{"formula": "VFe3Si2", "sg": "C2/m, no. 12", "case": "double counting: fixed, bands: r2scan, kelvin: 600", "xc": "r²SCAN+DMFT at 600 K with a fixed double counting", "remark": "with mostly assumed scattering", "paramagnetic DMFT electronic thermal conductivity at 600 K [W/(m·K)]": 4.5}